According to r2SCAN+rVV10, Ni2InSb3 (C2221) has a total magnetic moment of 0.00 μB/formula unit.
At the DFT-PBE level, Hf6Mn16Si7 (Fm-3m) (remark: another spin order may be lower) shows a total magnetic moment of 19.08 μB/formula unit.
At the r2SCAN+rVV10 level, SbCO₂I₃ (P4/mmm) shows a total magnetic moment of 0.00 μB/formula unit.
According to r2SCAN+rVV10, ScAgSe₂ (P2₁2₁2₁) has a total magnetic moment of 0.00 μB/formula unit.
At the DFT-r2SCAN level, MoTa₂Ti (Immm) shows a total magnetic moment of 0.00 μB/formula unit.
According to DFT-r2SCAN, CuLiS (P4/nmm) has a total magnetic moment of 0.00 μB/formula unit.
At the DFT-HSE06 level, IrCdF₆ (R3̄) shows a total magnetic moment of 1.00 μB/formula unit.
According to DFT-r2SCAN, U2Rh2In (P4/mbm) (remark: other calculations of this phase find no net moment) has a total magnetic moment of 3.92 μB/formula unit.
At the PBEsol+SOC level, AlCu₃Co (I4mm) (remark: another spin order may be lower) shows a total magnetic moment of 1.26 μB/formula unit.
At the r2SCAN+U level, Fe₂NaF₆ (P312) (remark: the magnetic order is undecided) shows a total magnetic moment of 9.0 μB/formula unit.
At the DFT-r2SCAN level, Y3MnAl3Si2 (P-62m) (remark: not the ground state) shows a total magnetic moment of 2.34 μB/formula unit.
According to DFT (LDA), PdCoFe₄ (Pm) (remark: another spin order may be lower) has a total magnetic moment of 12.23 μB/formula unit.
At the DFT-r2SCAN level, TcAgLiCl₆ (P3̄1c) shows a total magnetic moment of 0.00 μB/formula unit.
At the DFT-r2SCAN level, Mo₅Nb (Cmmm) shows a total magnetic moment of 0.00 μB/formula unit.
At the DFT-r2SCAN level, Al₃Ag₂Sr (P6/mmm) shows a total magnetic moment of 0.00 μB/formula unit.
According to DFT-r2SCAN, orthorhombic perovskite zinc metagermanate has a total magnetic moment of 0.00 μB/formula unit.